Calculated properties

Y3SbAsSe (C2, monoclinic)
functional: HSE12s
volume of the unit cell: 311.8 Å³
number of formula units Z: 2

BiAlS3 (P2_1/m, monoclinic)
functional: LDA
volume of the unit cell: 224.1 Å³
number of formula units Z: 2

Hf4CuZn2 (Cmmm, orthorhombic)
functional: r²SCAN
volume of the unit cell: 250.5 Å³
number of formula units Z: 2

KAsS2 (P-3m1, trigonal)
functional: PET-OMat-S+D3(BJ) (machine-learned potential)
volume of the unit cell (Z = 1): 90.69 Å³

Cs2IrO2F4 (C2/m, monoclinic)
functional: r²SCAN
volume of the unit cell (18 atoms): 338.4 Å³

calcium monophosphide (CaP) (P-62m, hexagonal)
functional: r²SCAN
volume of the unit cell (12 atoms): 288.7 Å³

TeSe (P1, triclinic)
functional: r2SCAN+rVV10
volume of the unit cell (6 atoms): 181.0 Å³
volume per atom: 30.16 Å³

LuInO3 (R-3c)
functional: GGA-PBEsol
volume of the unit cell (hexagonal axes, 30 atoms): 413.1 Å³

BeCdSi2P4 (I-4, tetragonal)
functional: LDA
volume of the unit cell (Z = 2): 290.8 Å³
volume per atom: 18.18 Å³

ScBr2 (Fm-3m, cubic)
functional: r²SCAN
volume of the unit cell: 312.8 Å³
number of atoms in the cell: 12

Ba2GaSi5In2 (Amm2, orthorhombic)
functional: PET-OMat-S (machine-learned potential)
volume of the unit cell: 480.9 Å³
number of formula units Z: 2

RhTa7Nb7ReO40 (P1, triclinic)
functional: r2SCANh
volume of the unit cell (56 atoms): 982.2 Å³

Rb4Al3In3 (Imm2)
functional: r²SCAN
volume of the unit cell (20 atoms): 708.2 Å³

NaLaZr2O6 (P4/mmm, tetragonal)
functional: SevenNet-0 (machine-learned potential)
volume of the unit cell: 144.0 Å³
number of atoms in the cell: 10

Al2BiSbTe4 (P2/m, monoclinic)
functional: HSEsol
volume of the unit cell: 215.1 Å³
number of formula units Z: 1

Pb4MgS3Se2 (I4mm)
functional: r2SCAN+rVV10
volume of the unit cell: 517.6 Å³
number of atoms in the cell: 20